Crystal  Space group  Method  Remark  Result
amorphous Zr63Si23Ba14 oxide  -  r²SCAN+rVV10  a learned potential made the glass  dens. 4.752 g/cm3; tensile modulus 95.910 GPa; mean coordination of the cations 5.995; average distance between bonded atoms 2.188 angstrom; formation energy -3.464 eV per atom
Au2AlAsS4  P1  GGA-PBEsol  -  crystallographic density D_x 5.609 g/cm3; average nearest-neighbor distance ⟨d_NN⟩ 2.274 angstrom; a-axis length 4.772 angstrom; unit-cell edge length b 6.445 angstrom; c-axis lattice parameter 6.565 angstrom; average distance between Au and its 4 nearest neighbours 2.667 angstrom
SnHfSe2Te2  P3m1, no. 156  r²SCAN+D3(BJ)  -  crystallographic density D_x 6.853 g/cm3; average nearest-neighbor distance ⟨d_NN⟩ 2.788 angstrom; a-axis length 3.908 angstrom; c-axis lattice parameter 26.03 angstrom; average distance from the Sn site to its 6 nearest neighbors 2.819 angstrom
Sr4PbO6  R-3c  r²SCAN  -  crystallographic density D_x 6.15 g/cm3; formation energy with respect to competing phases 36 meV/atom; cohesive energy 4.95 eV per atom
amorphous Sb28As13Te59  -  r²SCAN+rVV10  a learned potential made the glass  dens. 5.737 g/cm3; tensile modulus 21.186 GPa; average CN 2.660; average distance between bonded atoms 2.835 angstrom; formation energy 0.035 eV per atom
HfBiBa2O6  I4/m, no. 87  r²SCAN  -  crystallographic density D_x 8.07 g/cm3
Mo4Nb7Hf  P-3m1, no. 164  GGA-PBEsol  -  crystallographic density D_x 9.94 g/cm3; total DOS at the Fermi energy 1.03 per eV per atom
WHfO4  Cmmm, no. 65  r²SCAN+U  -  crystallographic density D_x 9.68 g/cm3